formula & symmetry & case & theory & DOS within ~0.4 eV of E$_F$ [states/eV per atom] \\
\hline
Al$_8$Co$_4$Sc & I4/mmm, no. 139 & neutral v$_\text{Al}$ defect (next to 5 Al, 4 Co and 1 Sc), 26-atom supercell & DFT (LDA) & 0.738 \\